compound; symmetry; theory; DOS at EF [per eV per atom]
SrPtBi; P-6m2; r²SCAN+rVV10; 0.44
Zr₂Ti₃Ga₄; P2₁/c; r²SCAN; 0.58
HfMnZn₁₁; C2/m; r²SCAN; 0.24
Y₂Ag₃Sn; Fmmm; r²SCAN; 0.57